Crystal & Space group & Theory & Permittivity at 633 nm (ε1) & Permittivity at 633 nm (ε2) \\
\hline
SrAu$_{10}$Al$_{2}$ & Fmmm & r²SCAN & -16 & 18 \\
TiNbCAs & P6$_{3}$mc & r²SCAN & 2.5 & 19 \\
SrYNi$_{2}$As$_{2}$ & P-3m1 & r²SCAN & 3.4 & 11 \\
Ru$_{2}$TiSi & P4/mmm & r²SCAN & 22 & 22 \\